Simulation summary

Within HSE06, a Ga vacancy (V_Ga) in triclinic Ga1 Lu5 S9 (space group P1̄) is found to have a (-/3-) thermodynamic transition level above the valence band edge of 1.96 eV and a (-/3-) thermodynamic transition level below the conduction band edge of 0.80 eV.
Within r²SCAN with HSE06 band edges, C on the As site (C_As) in rhombohedral As1 Cu1 Ge1 S1 (space group R3m) is found to have a (0/-) thermodynamic transition level above the valence band edge of 0.07 eV and a (0/-) thermodynamic transition level below the conduction band edge of 0.32 eV.
The complex formed by Al on the Si site and La on the Zr site (Al_Si–La_Zr) in zircon-type ZrSiO₄ was studied in HSE06 (remark: the host may rearrange around Al_Si–La_Zr(+1)), where its (+/-) thermodynamic transition level above the valence band edge equals 0.63 eV and its (+/-) thermodynamic transition level below the conduction band edge equals 5.82 eV.
Within DD-RSH-CAM, Br on the O site (Br_O) in trigonal B1 Ba2 Br1 O3 (space group P3̄m1) is found to have a (+/0) thermodynamic transition level above the valence band edge of 4.56 eV, a (+/0) thermodynamic transition level below the conduction band edge of 2.32 eV, a (0/-) thermodynamic transition level above the valence band edge of 5.04 eV and a (0/-) thermodynamic transition level below the conduction band edge of 1.84 eV.
Within r²SCAN, the complex formed by B on the Si site and a Si vacancy (B_Si–V_Si) in zinc-blende SiGe (space group F4̄3m) (modeled as an ordered alloy) (remark: B_Si–v_Si(+1) can rearrange into a lower defect; B_Si–v_Si can rearrange into a lower defect) is found to have a (+/0) thermodynamic transition level above the valence band edge of -0.02 eV.
Interstitial Sc (Scᵢ) in cubic O6 Sc1 Y3 (space group Ia3̄) was studied in HSE06, where its (3+/2+) thermodynamic transition level above the valence band edge equals 3.83 eV, its (3+/2+) thermodynamic transition level below the conduction band edge equals 1.54 eV, its (2+/+) thermodynamic transition level above the valence band edge equals 4.57 eV, its (2+/+) thermodynamic transition level below the conduction band edge equals 0.80 eV, its (+/0) thermodynamic transition level above the valence band edge equals 4.65 eV and its (+/0) thermodynamic transition level below the conduction band edge equals 0.72 eV.
Within r²SCAN with HSE06 band edges, interstitial Mg (Mgᵢ) in trigonal Mg1 O8 Zn7 (space group P3m1) (remark: further charges may be stable) is found to have a (2+/+) thermodynamic transition level above the valence band edge of 2.64 eV, a (2+/+) thermodynamic transition level below the conduction band edge of 0.18 eV, a (+/0) thermodynamic transition level above the valence band edge of 2.77 eV and a (+/0) thermodynamic transition level below the conduction band edge of 0.04 eV.
N on the Se site (N_Se) in orthorhombic Au1 Rb1 Se1 (space group Cmcm) was studied in HSE06, where its (0/-) thermodynamic transition level above the valence band edge equals 1.81 eV and its (0/-) thermodynamic transition level below the conduction band edge equals 0.85 eV.
In on the Si site (In_Si) in orthorhombic Os2 Si3 (space group Pbcn) (Wyckoff 8d, x = 0.13, y = 0.4, z = 0.4) was studied in r²SCAN with HSE06 band edges, where its (0/-) thermodynamic transition level above the valence band edge equals 0.00 eV and its (0/-) thermodynamic transition level below the conduction band edge equals 1.42 eV.
Within HSE06, S on the Cd site (S_Cd) in orthorhombic Cd1 Mg2 S3 (space group Fdd2) is found to have a (-/2-) thermodynamic transition level above the valence band edge of 2.41 eV and a (-/2-) thermodynamic transition level below the conduction band edge of 1.17 eV.
Interstitial H in BaIn2O4 (space group P21/m) was studied in DD-RSH-CAM, where its (+/-) thermodynamic transition level above the valence band edge equals 4.59 eV and its (+/-) thermodynamic transition level below the conduction band edge equals 0.44 eV.
Tm on Sr's site in Sr(OH)2 (space group Pnma) was studied in r²SCAN with HSE06 band edges (remark: further charges may be stable; 4f levels left out), where its (+/-) thermodynamic transition level above the valence band edge equals 5.69 eV and its (+/-) thermodynamic transition level below the conduction band edge equals 0.23 eV.
H at an interstitial site (Hᵢ) in half-Heusler ScNiSb was studied in r²SCAN with HSE06 band edges (remark: further charges may be stable), where its (+/-) thermodynamic transition level above the valence band edge equals 0.33 eV and its (+/-) thermodynamic transition level below the conduction band edge equals 0.06 eV.
As on the Se site (As_Se) in hexagonal Cd1 Se1 (space group P6₃mc) (Wyckoff site 2a, x = 0, y = 0, z = 0.19) was studied in r²SCAN+rVV10 with HSE06 band edges (remark: further charges may be stable), where its (0/-) thermodynamic transition level above the valence band edge equals 0.81 eV and its (0/-) thermodynamic transition level below the conduction band edge equals 0.74 eV.
Within DD-RSH-CAM, H at an interstitial site (Hᵢ) in rhombohedral Ga1 O6 Sc3 (space group R3̄) is found to have a (+/-) thermodynamic transition level above the valence band edge of 5.15 eV and a (+/-) thermodynamic transition level below the conduction band edge of 2.67 eV.
Within r²SCAN, the complex formed by Li on the Ga site and Sc on the Ga site (Li_Ga–Sc_Ga) in wurtzite GaN (space group P6₃mc) is found to have a (0/-) thermodynamic transition level above the valence band edge of 0.24 eV and a (-/2-) thermodynamic transition level above the valence band edge of 0.69 eV.
Within r²SCAN+rVV10 with HSE06 band edges, Li at an interstitial site (Liᵢ) in hexagonal O2 Pt1 (space group P6₃mc) (remark: further charges may be stable) is found to have a (+/0) thermodynamic transition level above the valence band edge of 2.60 eV and a (+/0) thermodynamic transition level below the conduction band edge of 0.45 eV.
Within r²SCAN, Ta on the Hf site (Ta_Hf) in baddeleyite-type HfO₂ is found to have a (+/0) thermodynamic transition level above the valence band edge of 3.86 eV and a (0/-) thermodynamic transition level above the valence band edge of 4.34 eV.
Within HSE06, Sn on In's site in In3GaO6 (space group Ia-3) (remark: further charges may be stable) is found to have a (+/0) thermodynamic transition level above the valence band edge of 2.72 eV and a (+/0) thermodynamic transition level below the conduction band edge of 0.02 eV.
Interstitial C in amorphous Y2O3 (mean over sites) was studied in HSE06 (remark: this method failed its lab check; a learned potential made the glass), where its (2+/2-) thermodynamic transition level above the valence band edge equals 3.57 eV and its (2+/2-) thermodynamic transition level below the conduction band edge equals 1.58 eV.
Sr on the Sc site (Sr_Sc) in monoclinic O6 Sb1 Sc1 Sr2 (space group P2₁/c) was studied in r²SCAN with HSE06 band edges (remark: further charges may be stable), where its (0/-) thermodynamic transition level above the valence band edge equals 1.23 eV and its (0/-) thermodynamic transition level below the conduction band edge equals 4.48 eV.
Within r²SCAN with HSE06 band edges, Mn on the Mg site (Mn_Mg) in monoclinic Ca1 Mg1 O6 Si2 (space group C2/c) (remark: further charges may be stable; Its formation energy is below zero at every Fermi level, so either the crystal takes up this defect in bulk, or a competing phase that would limit it isn't listed) is found to have a (2+/+) thermodynamic transition level above the valence band edge of 0.62 eV, a (2+/+) thermodynamic transition level below the conduction band edge of 5.89 eV, a (+/0) thermodynamic transition level above the valence band edge of 2.52 eV and a (+/0) thermodynamic transition level below the conduction band edge of 3.98 eV.
Interstitial S (Sᵢ) in rhombohedral Cd4 S5 Zn1 (space group R3m) was studied in HSE06, where its (2+/+) thermodynamic transition level above the valence band edge equals 0.36 eV, its (2+/+) thermodynamic transition level below the conduction band edge equals 1.84 eV, its (+/0) thermodynamic transition level above the valence band edge equals 0.53 eV and its (+/0) thermodynamic transition level below the conduction band edge equals 1.67 eV.
F on the O site (F_O) in rhombohedral O3 Sr1 Ti1 (space group R3̄c) was studied in HSE06 (remark: By its imaginary polar vibration the perfect crystal would distort at 0 K, and these numbers are for the undistorted form), where its (+/0) thermodynamic transition level above the valence band edge equals 3.40 eV and its (+/0) thermodynamic transition level below the conduction band edge equals 0.00 eV.